## Ba₂PdRh₃ [R3̄m, no. 166]
r²SCAN+rVV10 results
cell volume V (hexagonal axes): 363.6 Å³
number of atoms in the cell: 18

## SrLaAsSe [P21/m]
PET-MAD-S 1.6+D3(BJ) (machine-learned potential) results
unit cell volume: 239.0 Å³
number of formula units Z: 2
volume per atom: 29.87 Å³

## GeSc₄Sn₃ [Pmm2, no. 25]
r²SCAN results
unit cell volume: 181.2 Å³
number of formula units Z: 1

## PbSi5N8 [R-3m]
r²SCAN results
unit cell volume (hexagonal axes, Z = 3): 394.5 Å³